First-principles data

At the r²SCAN level, CuGa₂ on an AlN(000-1) substrate shows an interface energy per unit area of 1.38 J/m2.
At the r²SCAN level, NiSi on a Si(001) substrate, with segregated Zr shows an interface energy per unit area of 1.08 J/m2.
At the r²SCAN level, TiGe₂ on a 6H-SiC(000-1) substrate shows an interface energy per unit area of 1.34 J/m2.
At the r²SCAN level, TiS on a ZnO(10-10) substrate shows an interface energy per unit area of -0.88 J/m2.
At the r²SCAN level, Ta₃B₄ on a Cd₂SeTe(001) substrate shows an interface energy per unit area of 1.38 J/m2.
At the r²SCAN level, Pt₂Ge on an AlAs(001) substrate shows an interface energy per unit area of 0.10 J/m2.
At the r²SCAN level, Tb on a CdSe(0001) substrate shows an interface energy per unit area of -3.08 J/m2.
According to r²SCAN, V₃Rh on an AlGaN₂(0001) substrate has an interface energy per unit area of 0.93 J/m2.